Simulation summary

Within DD-r2SCANH with spin-orbit coupling, BaTi4O9 [Pmmn, #59] is found to have an offset of the lowest direct gap above the band gap computed with DD-r²SCANH of 0.25 eV.